DFT results

Q: What does r²SCAN+rVV10 give for C9H10Cl2CuN2 in #2?
A: The Pugh ratio (K/G) is 2.35, the longitudinal wave speed cL is 3.40 km/s, the vt is 1.77 km/s, the mean sound velocity vm is 1.98 km/s, the Debye temperature (ΘD) is 266 K and the κ_min is 0.78 W/m·K.

Q: What does r²SCAN+U give for CaCrP2O7 in #2?
A: The Pugh ratio (K/G) is 1.80, the longitudinal wave speed cL is 6.36 km/s, the vt is 3.59 km/s, the mean sound velocity vm is 4.00 km/s, the Debye temperature (ΘD) is 518 K and the κ_min is 1.4 W/m·K.

Task: estimate the DFT (r2SCAN) result for orthorhombic distrontium germanide.
Answer: Pugh ratio (K/G) 1.65, longitudinal wave speed cL 3.65 km/s, vt 2.11 km/s, mean sound velocity vm 2.34 km/s, Debye temperature (ΘD) 216 K and κ_min 0.42 W/m·K

Task: estimate the DFT (r2SCAN) result for Pt4CuZn5 in #123 (remark: metallic, and in good metals electrons carry most of the heat).
Answer: Pugh ratio (K/G) 2.95, longitudinal wave speed cL 4.31 km/s, vt 2.08 km/s, mean sound velocity vm 2.34 km/s, Debye temperature (ΘD) 290 K and κ_min 0.82 W/m·K